orthorhombic KNa4Cl5 (space group Immm) | r2SCAN | volume of the conventional unit cell 479.7 Å³ | number of formula units Z 2
Mg2Cd2Se3Te (space group C2) | PET-MAD-S 1.6+D3(BJ) (machine-learned potential) | unit cell volume 457.4 Å³ | number of formula units Z 2